Calculated properties

At the WC level, FePdNi2 (R3m, no. 160) (remark: another spin order may be lower) shows a magnetic moment of 4.36 μB/formula unit.
At the DFT (r2SCAN) level, Ti3Se4 (P63/m, no. 176) shows a magnetic moment of 0.05 μB per formula unit.
According to DFT (r2SCAN), FeCoSn4 (I422) (remark: other calculations of this phase find no net moment) has a magnetic moment per formula unit of 3.24 μB.
According to DFT (r2SCAN), CrPd3Au2 (Cmmm, no. 65) has a net magnetic moment of 0.00 μB per formula unit.
According to r2SCAN+U, CaAg2VO4 (P1, no. 1) has a net moment of 0.00 μB per formula unit.
According to DFT (r2SCAN), Dy2CO (I41/amd, no. 141) (remark: 4f moments left out) has a net magnetic moment per formula unit of 0.00 μB.
According to DFT (r2SCAN), Sc3RuC3 (Cmcm) has a magnetic moment of 0.33 μB per formula unit.
According to DFT (r2SCAN), Co5O8 (F-43m) has a magnetic moment of 5.00 μB/formula unit.
At the DFT (r2SCAN) level, Na3Li2NiO4 (Pmn21, no. 31) shows a total spin moment of 0.00 μB/formula unit.
At the r2SCAN+U level, CaNiVO(PO4)2 (Pnma, no. 62) shows a magnetic moment of 0.00 μB per formula unit.
According to DFT-PBEsol, Fe6CuNi (P4/mmm, no. 123) (remark: another spin order may be lower) has a magnetic moment per formula unit of 15.96 μB.
According to DFT (r2SCAN), CoNi2 (I41/amd) has a net moment of 3.38 μB per formula unit.